DFT results

Formula  Space group  Functional  Result
Co2Pt7  Fmmm  PBEsol  unit cell volume 510.5 Å³; number of formula units Z 4; volume per atom 14.18 Å³
cubic PtBe  Pm-3m  r2SCAN  unit cell volume 22.66 Å³; number of atoms in the cell 2
cubic Ca6Pb2NF  Fm-3m  B3PW91  unit cell volume (40 atoms) 964.6 Å³
triclinic C12H14N4O3  P-1  r2SCAN+rVV10  unit cell volume 598.0 Å³; number of atoms in the cell 66
BaReO4Br  Pmn21  r2SCAN  unit cell volume 275.0 Å³; number of atoms in the cell 14
WIr2Al  P4/mmm  HSE06  unit cell volume (4 atoms) 55.95 Å³
hexagonal Lu3ScB8  P6/mmm  r2SCAN+SOC  unit cell volume (Z = 1) 129.9 Å³
orthorhombic YGe3  Cmmm  r2SCAN  unit cell volume 331.2 Å³; number of formula units Z 4; volume per atom 20.70 Å³
monoclinic Na3YPu2Se6  C2/m  r2SCAN+rVV10  unit cell volume 623.8 Å³; number of formula units Z 2
monoclinic PrNdPm2N4  P2/m  r2SCAN  unit cell volume (Z = 1) 136.2 Å³
KLiCo2O4  R-3m  PBEsol  unit cell volume (hexagonal axes) 223.9 Å³; number of formula units Z 3
tetragonal thallium indium telluride  I4/mcm  PBE  unit cell volume (16 atoms) 549.0 Å³; volume per atom 34.31 Å³
monoclinic Sn2SiGe5  Cm  HSE06  unit cell volume 403.8 Å³; number of formula units Z 2
orthorhombic Cu7O3  Pmmm  r2SCAN  unit cell volume (Z = 8) 884.0 Å³
InGaAlAs3  P3m1  PBE+D3  unit cell volume 302.3 Å³; number of formula units Z 2; volume per atom 25.19 Å³
trigonal Bi3Te2Se  P-3m1  r2SCAN+rVV10  unit cell volume (12 atoms) 400.1 Å³